According to Stillinger-Weber (force field), rhombohedral CdTe2Zn (space group R3m, rhombohedral) has a unit cell volume (hexagonal axes) of 372.2 Å³ and a number of formula units Z of 3.
At the PET-OMAD-S (machine-learned potential) level, monoclinic CGe6Si8Sn (space group Cm, monoclinic) shows a volume of the conventional unit cell (32 atoms) of 647.0 Å³.
According to r2SCAN, orthorhombic PtSi3Y2 (space group Fmmm, orthorhombic) has a unit cell volume of 936.0 Å³ and a number of formula units Z of 8.
According to PBEsol, monoclinic La5Pt2 (space group C2/c, monoclinic) has a cell volume V (28 atoms) of 835.1 Å³.